First-principles data

We ran LDA on Cu2S3Si (space group Cmc21) and found that its unit cell volume is 399.7 Å³ and its number of atoms in the cell is 24.